Cu3Au-type VIr3, 300 K | r2SCAN | median free path of the heat carriers: 14 nm | median group velocity of heat-carrying phonons: 2.1 km s⁻¹ | median lifetime of the phonons responsible for heat conduction: 7.5 ps
Ag2 Fe1 Ge1 Se4 (space group Pmn21, #31), 300 K | r2SCAN | median free path of the heat carriers: 45 nm | median group velocity of heat-carrying phonons: 1.5 km s⁻¹ | median lifetime of the phonons responsible for heat conduction: 25 ps
ScAlTeO6 (space group P-31c), at 600 K | r2SCAN | median free path of the heat carriers: 20 nm | median group velocity of heat-carrying phonons: 4.0 km s⁻¹ | median lifetime of the phonons responsible for heat conduction: 4.5 ps
α-strontium uranate, 600 K | r2SCAN | median free path of the heat carriers: 8.0 nm | median group velocity of heat-carrying phonons: 2.8 km s⁻¹ | median lifetime of the phonons responsible for heat conduction: 3.1 ps
La1 Mn1 O6 Sb1 (space group P312, #149), 300 K | r2SCAN+U | median free path of the heat carriers: 30 nm | median group velocity of heat-carrying phonons: 2.9 km s⁻¹ | median lifetime of the phonons responsible for heat conduction: 10 ps
Li3SrMnN3 (space group R-3), at 300 K | r2SCAN | median free path of the heat carriers: 53 nm | median group velocity of heat-carrying phonons: 3.8 km s⁻¹ | median lifetime of the phonons responsible for heat conduction: 12 ps
yttrium rhodium telluride (YRhTe) (space group F-43m, #216), 300 K | r2SCAN | median free path of the heat carriers: 26 nm | median group velocity of heat-carrying phonons: 2.3 km s⁻¹ | median lifetime of the phonons responsible for heat conduction: 10 ps
ditungsten nitride (W2N) (space group P63/mmc, #194), 300 K | r2SCAN | median free path of the heat carriers: 140 nm | median group velocity of heat-carrying phonons: 2.2 km s⁻¹ | median lifetime of the phonons responsible for heat conduction: 49 ps